Computed values

1. Nb4CuTe8 (F-43m), on the lattice of V4CuTe8: PBEsol Poisson's ratio (Hill average) 0.380, longitudinal speed of sound in a polycrystal 4.102 km/s, transverse speed of sound in a polycrystal 1.808 km/s, elastic Debye temperature 211.3 K
2. monoclinic Rb2Na2PuSe4 (C2/m, No. 12): r²SCAN+rVV10 hole mass (at 5° from a) 3.0 m_e, hole mass (along b) 5.1 m_e, hole mass (at 5° from the normal to the ab plane) 34 m_e
3. monoclinic HfWS2Se2 (C2/m, No. 12): r²SCAN+rVV10 lowest optical phonon at the zone centre (negative if imaginary) 64.77 cm⁻¹
4. bcc Nb(110) grown on orthorhombic P(010): r²SCAN+rVV10 (remark: this method failed a lab check: work of separation) work of separation 2.97 J/m²
5. (0 1 0)-oriented monoclinic Ag2AlTe3 surface (Cc, No. 9), 13.3 Å slab: PET-OMat-S (machine-learned potential) surface energy 0.29 J/m²
6. RuPt (P-6m2), neutral Ru-on-Pt antisite, 36-atom cell: r2SCAN mean outward shift of the defect site's first shell of neighbours -0.029 Å, largest shift of a host atom 0.038 Å
7. tetragonal Zr8Mo (I4/mmm, No. 139): vdW-DF-cx density of states within about 0.2 eV of the Fermi level 1.621 states/eV per atom
8. trigonal ScCu2YO4 (P-3m1, No. 164): LDA energy of formation -2.58 eV per atom
9. orthorhombic Rb2CoTe2 (Ibam, No. 72): r²SCAN+rVV10 quadrupole coupling size (Co) 14.1 MHz, highest NQR line (Co) 2.86 MHz, field gradient Vzz (Te) -14.1 ×10²¹ V/m², field gradient's asymmetry (Te) 0.03
10. rock salt-type CaO(001)/Ta(110) interface: r²SCAN+rVV10 spacing 2.50 Å
11. triclinic Cd2B2O5 (P-1, No. 2), free carriers (electrons): r²SCAN + spin-orbit coupling Seebeck coefficient at 600 K (doping 1e+18 per cm³) -478 μV/K, Seebeck coefficient at 600 K (doping 1e+19 per cm³) -283 μV/K, Seebeck coefficient at 600 K (doping 1e+20 per cm³) -113 μV/K
12. orthorhombic BaCu2(PO4)2·H2O (P212121, No. 19): HSE06 computed least direct gap 4.02 eV
13. trigonal Sr3Fe2ScO9 (P-3m1, No. 164): r²SCAN+U magnetisation 0.46 T, spin polarisation at Fermi level 63 %
14. RbInS2 (R-3m): TASK hole mass (harmonic mean over directions) 0.770 m_e
15. monoclinic MgVF5 (C2/c, No. 15): r²SCAN+U (remark: has imaginary modes; without LO-TO splitting) top optical phonon 645 cm⁻¹
16. tetragonal LuAu2 (I4/mmm, No. 139): r2SCAN percent change of axes for 1 percent of volume (a) 0.39, percent change of axes for 1 percent of volume (c) 0.22